Computed values

With GGA-PBEsol, we obtain for Ca2Cu2PAs in P-6m2 (-1.6% uniaxial strain along [1-100]) a lowest zone-center optical phonon frequency (negative if imaginary) of 90.13 1/cm.
With r²SCAN, we obtain for a (31-2)-oriented Cu2Au5 surface in C2/c an electron work function of 5.06 eV.
Calculations on holes in LaTa3O9 in Pnma with HSE06 + spin-orbit coupling yield a thermopower at 600 K for a doping level of 1e+18 cm⁻³ of 710 uV/K, a thermopower at 600 K for a doping level of 1e+19 cm⁻³ of 512 uV/K, a thermopower at 600 K for a doping level of 1e+20 cm⁻³ of 318 uV/K and a thermopower at 600 K for a doping level of 1e+21 cm⁻³ of 145 uV/K.
With BEEF-vdW, we obtain for NbSe3 in P21/m an elastic stiffness constant C33 of 61.7 GPa, an elastic stiffness constant C44 of 26.6 GPa and an elastic stiffness constant C66 of 8.6 GPa.
With GGA-PBEsol, we obtain for SbTeSe4 in P2/m a formation energy of -0.09 eV per atom.
Calculations on NbNi2TeSe in Pnma with r2SCAN+rVV10 yield a Drude plasma frequency of 2.64 eV, an rms Fermi velocity ⟨v_F²⟩^(1/2) of 2.90 ×10⁵ m/s, a figure of merit ρ0λ of 21.9 ×10⁻¹⁶ Ω m², a minimum unscreened plasma frequency of 0.62 eV, a largest principal plasma frequency of 3.29 eV and a ρλ product along the best axis of 14.7 ×10⁻¹⁶ Ω m².
With r2SCAN+rVV10, we obtain for a SiO2 (100) [P41212]/cubic ZnSe (110) stack a d_min (film–substrate) of 1.84 Å.
With HSE, we obtain for Li2AgMnBr6 in P1 a largest sphere-integrated Mn moment magnitude of 4.39 μB and a largest sphere-integrated Ag moment magnitude of 0.23 μB.
With r2SCAN+rVV10 with HSE06 band edges, we obtain for Mn on Zn's site in CsErZnSe3 in Cmcm a ZPL for capture of a valence-band hole (initial charge state -1) of 2.78 eV, a reorganization energy for hole capture by the q = -1 defect of 0.37 eV, a mean phonon energy ħω for hole capture at q = -1 of 18 meV and an emission peak energy for radiative hole capture in charge state -1 of 2.40 eV.
Calculations on La2Cu2O5 in Pbam with PBEsol+U yield an ε(0) of 27.8.
Calculations on the (10-14) surface of CePtAl4Ge2 in R-3m (ending in Al over Al and Ge) with r²SCAN yield a displacement of surface aluminum atoms away from the middle of the slab of -0.30 Å.
Calculations on K2Co2PdSe4 in Fmmm with r²SCAN yield a n(K 3p) per atom summed over filled states of 6.0, an occupied K 3p band center relative to the valence band maximum of -14.76 eV, a n(Co 3d) per atom summed over filled states of 7.7, an occupied Co 3d band center relative to the valence band maximum of -1.80 eV, a n(Pd 4d) per atom summed over filled states of 9.0 and an occupied Pd 4d band center relative to the valence band maximum of -3.10 eV.